Simulation summary

alpha-Al2O3 (space group R-3c), Hf on Al's site / HSE (remark: some electrons of Hf_Al(-2) may be the host's own) / defect magnetic moment μ in the q = -2 state 1 Bohr magnetons
caesium diuranate (space group C2/m, no. 12), +0.75% biaxial strain parallel to (001) / r²SCAN+D3(BJ) / E_strained − E_unstrained 1.371 meV/atom / direction-averaged in-plane stress σ_ip (positive for tension) 1.456 GPa
MnFe2Sb2(PO4)6 (space group R-3) / r²SCAN+U / ⟨q_Bader⟩(Mn) 1.64 e / ⟨q_Bader⟩(Fe) 2.09 e / ⟨q_Bader⟩(Sb) 3.29 e / ⟨q_Bader⟩(P) 3.90 e / ⟨q_Bader⟩(O) -1.49 e
spinel Y₂MgS₄ (space group Fd3̄m, no. 227) / r²SCAN+rVV10 / bulk modulus K 68 GPa
La₃MnGa₅O₁₄ (101̄1) (space group P321, no. 150), terminated by half a plane of Ga over 2 O, from the bulk band edges / r²SCAN+U / surface electron affinity 3.24 eV
Ag3TeS3Br (space group R3m) / r²SCAN+rVV10 / energy above the convex hull 5 meV/atom / E_coh per atom 3.01 eV per atom / theoretical density 5.19 g/cm^3 / DFT+SOC formation energy -0.162 eV per atom
crystalline W₃MoN₄/amorphous Al₂O₃ gate stack / r²SCAN with HSE06 band edges (remark: a learned potential made the glass; doubtful) / barrier height Φ_Bp 3.035 eV
Tl₄S₃ (space group P2₁/c, no. 14) / r²SCAN+rVV10 / energy above the convex hull 0.0 meV/atom / E_coh per atom 3.03 eV per atom / theoretical density 7.82 g/cm^3 / DFT+SOC formation energy -0.312 eV per atom [measured: density = 7.8 g/cm³ (monoclinic)]
LiLaZr2N4 (space group Cmcm) / HSE / calculated lowest direct bandgap 1.18 eV / calculated band gap in the presence of spin-orbit coupling 0.89 eV
Mg₃Ni/amorphous Al₂O₃ gate stack / r²SCAN with HSE06 band edges (remark: a learned potential made the glass; doubtful) / barrier height Φ_Bp 5.036 eV
CaAu₂GaAl (100) (space group P4/nmm, no. 129), 4.3 Å slab / rev-vdW-DF2 (remark: doubtful: it includes the strain energy of another functional's geometry) / surface formation energy 0.99 J/m2
CaAgScF₆ (space group P4₂nm, no. 102) / r²SCAN / principal component of the electric field gradient at the silver site -3.85 ×10²¹ V/m² / silver electric field gradient (EFG) asymmetry parameter 0.88 / principal component of the electric field gradient at the calcium site 1.63 ×10²¹ V/m² / calcium electric field gradient (EFG) asymmetry parameter 0.05 / Ca NQCC (absolute value) 1.61 MHz / Ca NQR frequency ν_NQR (highest line) 0.345 MHz
Ta₃WMn₂ (space group P4/mmm, no. 123) / r²SCAN / Ta 5d PDOS at E_F (states/eV/Ta atom) 0.28 / W 5d PDOS at E_F (states/eV/W atom) 1.36 / Mn 3d PDOS at E_F (states/eV/Mn atom) 0.69
CaCrMnP₂ (space group I4̄m2, no. 119) / GGA-PBEsol / volume per atom 14.7 Å³ per atom
Ca2Pt3Ga5 (space group Ibam) / r²SCAN / real part of the dielectric constant at a wavelength of 633 nm -4.8 / imaginary permittivity ε″ at 633 nm 16
CsMnPuI₆ (space group P312, no. 149) / r²SCAN+U+rVV10 / energy above the convex hull 57 meV/atom / theoretical density 4.52 g/cm^3 / DFT+SOC formation energy -1.245 eV per atom
Nb₃B₃C (space group Cmcm, no. 63) / r²SCAN / principal component of the electric field gradient at the carbon site -0.91 ×10²¹ V/m² / carbon electric field gradient (EFG) asymmetry parameter 0.08
ordered Sr₀.₅Ca₀.₅S (space group P4/nmm, no. 129), at T = 300 K / r²SCAN+rVV10 / median phonon mean free path for heat conduction 37 nm / median v_g (heat carriers) 2.9 km s⁻¹ / median lifetime of heat-carrying phonons 12 ps
CuHgPtO₄ (space group Imma, no. 74) / r²SCAN+U / principal component of the electric field gradient at the copper site -13.5 ×10²¹ V/m² / copper electric field gradient (EFG) asymmetry parameter 0.20 / Cu NQCC (absolute value) 71.9 MHz / Cu NQR frequency ν_NQR (highest line) 36.2 MHz
Sr₃Bi₄ (space group Cmcm, no. 63) / r²SCAN+rVV10 / 6s orbital population per Bi atom (occupied states) 1.9 / Bi 6s-band center vs. E_F (occupied states) -10.79 eV / 6p orbital population per Bi atom (occupied states) 4.0 / Bi 6p-band center vs. E_F (occupied states) -2.29 eV
Bi₄Si₃O₁₂(100) (I4̄3d) grown on SrTe(100) (Fm3̄m) / r²SCAN+rVV10 with HSE06 band edges / band offset VBM(Bi₄Si₃O₁₂) − VBM(SrTe) -2.84 eV
MnNbO₃ (space group P1̄, no. 2) / r²SCAN+U / volume per atom 11.8 Å³ per atom
bilayer with MoSTe on top of PtSTe / r²SCAN+rVV10 / interlayer binding energy 16.1 meV Å⁻² / vdW gap width 3.96 angstrom / interface dipole energy -0.109 eV
SVPO (space group C2/m, no. 12), p-type transport / HSE06+SOC (remark: The holes are so heavy that they may hop rather than move in bands, which the calculation assumes) / S (600 K, doping 1e+18 cm⁻³) 785 μV K⁻¹ / S (600 K, doping 1e+19 cm⁻³) 586 μV K⁻¹ / S (600 K, doping 1e+20 cm⁻³) 388 μV K⁻¹ / S (600 K, doping 1e+21 cm⁻³) 192 μV K⁻¹
ordered In₀.₅Ga₀.₅As (space group R3m, no. 160), fixed InGaP₂ cell / GGA-PBEsol / calculated bandgap energy 0.25 eV [measured: In0.5Ga0.5As (alloy): band gap = 0.8 eV (polycrystal, 100 K, direct, n = 5e16 to 2.5e18 cm-3, photoconductivity)]
ZrTiWS₇ (space group Pm, no. 6) / r²SCAN+rVV10 / formation enthalpy -1.24 eV per atom
HfPdGa (space group P6̄2m, no. 189) / r²SCAN / imaginary part of the interband dielectric function at 3 eV 16 / imaginary part of the interband dielectric function at 5 eV 11
CsFeO₂ (space group Fd3̄m, no. 227) / r²SCAN / mean atomic spin moment of iron including its induced spin density 4.51 Bohr magnetons
Ti5Cr (space group Cmmm) / r²SCAN / mean Bader basin volume V_Bader of Ti 16.0 Å3 / mean Bader basin volume V_Bader of Cr 22.1 Å3
Sr₆Sn₂NS (space group Fm3̄m, no. 225), tin-119 Mössbauer spectra / r²SCAN+rVV10 / Sn isomer shift relative to CaSnO₃ or SnO₂ 1.90 mm/s / QS(Sn) 0.00 mm/s
ordered SnTe₀.₂Se₀.₈ (space group I4, no. 79) / r²SCAN+rVV10 / single-crystal elastic constant C16 -21.5 GPa
1T-MoS2 (space group P-3m1) / r²SCAN+rVV10 / imaginary part of the interband dielectric function at 0.5 eV 28 / imaginary part of the interband dielectric function at 0.75 eV 39 / imaginary part of the interband dielectric function at 1 eV 36 / imaginary part of the interband dielectric function at 1.25 eV 19 / imaginary part of the interband dielectric function at 1.5 eV 12 / imaginary part of the interband dielectric function at 2 eV 6.8